{"compound": "MnAl₃Ge", "space_group": "Pmm2, No. 25", "method": "PET-OMat, harmonic, on a structure that the potential relaxed and DFT didn't", "MLIP ratio of the top to the bottom of the first phonon gap (1 if gapless)": 1, "MLIP zero-point energy E_ZPE [meV per atom]": 41.6, "vibrational entropy at 298 K from a machine-learning potential [J/(mol K)]": 134.5}
{"compound": "GdCu₂Ge₂", "space_group": "I4/mmm, No. 139", "method": "r2SCAN meta-GGA", "convex hull distance ΔE_hull [meV per atom]": 0.0, "cohesive energy [eV per atom]": 4.46, "Fermi-level density of states [per eV per atom]": 0.23, "Sommerfeld constant without mass enhancement [mJ/(mol K²)]": 2.75, "mass density [g/cm3]": 8.45}
{"compound": "La₅PdGe₂", "space_group": "Pbam, No. 55", "method": "r2SCAN meta-GGA", "convex hull distance ΔE_hull [meV per atom]": 22, "cohesive energy [eV per atom]": 4.71, "Fermi-level density of states [per eV per atom]": 0.63, "Sommerfeld constant without mass enhancement [mJ/(mol K²)]": 11.92, "mass density [g/cm3]": 6.61}
{"compound": "Y₂ScIn₃", "space_group": "P4/mmm, No. 123", "method": "r2SCAN meta-GGA", "convex hull distance ΔE_hull [meV per atom]": 31, "cohesive energy [eV per atom]": 3.81, "Fermi-level density of states [per eV per atom]": 0.53, "Sommerfeld constant without mass enhancement [mJ/(mol K²)]": 7.50, "mass density [g/cm3]": 6.26}
{"compound": "HfZrRu2", "space_group": "Fm-3m", "method": "r2SCAN, quasi-harmonic to first order, at constant pressure, with the electrons' part, if any", "C_P (r²SCAN, T = 300 K) [J/(mol K)]": 96.0}
{"compound": "Sr₃Al₂MoO₉", "space_group": "P3̄m1, No. 164", "method": "r2SCAN meta-GGA", "phonon entropy at 50 K [J/(mol K)]": 14, "phonon entropy at 100 K [J/(mol K)]": 63, "phonon entropy at 200 K [J/(mol K)]": 180, "phonon entropy at 298 K [J/(mol K)]": 282, "phonon entropy at 600 K [J/(mol K)]": 506, "phonon entropy at 1000 K [J/(mol K)]": 687}
{"compound": "Zr₈C₃ON₃", "space_group": "R3̄m, No. 166", "method": "r2SCAN meta-GGA", "convex hull distance ΔE_hull [meV per atom]": 86, "cohesive energy [eV per atom]": 7.26, "Fermi-level density of states [per eV per atom]": 0.48, "Sommerfeld constant without mass enhancement [mJ/(mol K²)]": 16.9, "mass density [g/cm3]": 6.86}
{"compound": "MoCo₄Pt", "space_group": "F4̄3m, No. 216", "method": "PBEsol+DMFT", "Sommerfeld coefficient γ [mJ/(mol K²)]": 50.988}
{"compound": "Ni₆InBi", "space_group": "P4/mmm, No. 123", "method": "r2SCAN meta-GGA", "convex hull distance ΔE_hull [meV per atom]": 130, "cohesive energy [eV per atom]": 4.00, "Fermi-level density of states [per eV per atom]": 0.56, "Sommerfeld constant without mass enhancement [mJ/(mol K²)]": 10.64, "mass density [g/cm3]": 10.75, "DFT+SOC formation energy [eV per atom]": 0.098}
{"compound": "Ta₂MoO₆", "space_group": "P3̄1m, No. 162", "method": "r2SCAN+U", "phonon entropy at 50 K [J/(mol K)]": 10.8, "phonon entropy at 100 K [J/(mol K)]": 40.5, "phonon entropy at 200 K [J/(mol K)]": 108.0, "phonon entropy at 298 K [J/(mol K)]": 168.3, "phonon entropy at 600 K [J/(mol K)]": 302.4, "phonon entropy at 1000 K [J/(mol K)]": 411.3}
{"compound": "Ca₃Zn₂Sb₄", "space_group": "C2/m, No. 12", "method": "r2SCAN+rVV10", "convex hull distance ΔE_hull [meV per atom]": 22, "cohesive energy [eV per atom]": 3.15, "Fermi-level density of states [per eV per atom]": 0.16, "Sommerfeld constant without mass enhancement [mJ/(mol K²)]": 3.33, "mass density [g/cm3]": 5.13, "DFT+SOC formation energy [eV per atom]": -0.797}
{"compound": "BaRh₂Al₉", "space_group": "P6/mmm, No. 191", "method": "r2SCAN meta-GGA", "convex hull distance ΔE_hull [meV per atom]": 0.0, "cohesive energy [eV per atom]": 4.38, "Fermi-level density of states [per eV per atom]": 0.13, "Sommerfeld constant without mass enhancement [mJ/(mol K²)]": 3.6, "mass density [g/cm3]": 4.24}
{"compound": "CsUO₂(NO₃)₃", "space_group": "R3̄c, No. 167", "method": "r2SCAN meta-GGA", "phonon entropy at 50 K [J/(mol K)]": 82, "phonon entropy at 100 K [J/(mol K)]": 174, "phonon entropy at 200 K [J/(mol K)]": 310, "phonon entropy at 298 K [J/(mol K)]": 406, "phonon entropy at 600 K [J/(mol K)]": 614, "phonon entropy at 1000 K [J/(mol K)]": 795}
{"compound": "Sr₄Pd₂Pt", "space_group": "R3̄m, No. 166", "method": "r2SCAN meta-GGA", "convex hull distance ΔE_hull [meV per atom]": 76, "cohesive energy [eV per atom]": 3.59, "Fermi-level density of states [per eV per atom]": 0.41, "Sommerfeld constant without mass enhancement [mJ/(mol K²)]": 6.72, "mass density [g/cm3]": 6.17, "DFT+SOC formation energy [eV per atom]": -0.554}
{"compound": "La₃Au₃Ga", "space_group": "C2/m, No. 12", "method": "r2SCAN meta-GGA", "convex hull distance ΔE_hull [meV per atom]": 62, "cohesive energy [eV per atom]": 4.40, "Fermi-level density of states [per eV per atom]": 0.88, "Sommerfeld constant without mass enhancement [mJ/(mol K²)]": 14.56, "mass density [g/cm3]": 9.81, "DFT+SOC formation energy [eV per atom]": -0.869}
{"compound": "VB₃", "space_group": "C2/m, No. 12", "method": "r2SCAN, harmonic", "r2SCAN phonon entropy S_ph(298 K) [J/(mol K)]": 34.4, "frequency of the top phonon branch at Γ at the r2SCAN level, ignoring LO-TO splitting [cm⁻¹]": 903, "r2SCAN imaginary soft-mode frequency (most negative value, 0 if none) [cm⁻¹]": 0, "r2SCAN frequency of the lowest optical mode at Γ (negative values denote imaginary frequencies) [cm⁻¹]": 331, "phonon DOS centroid (r2SCAN) [cm⁻¹]": 563, "zero-point energy E_ZP from r2SCAN phonons [meV per atom]": 104.8}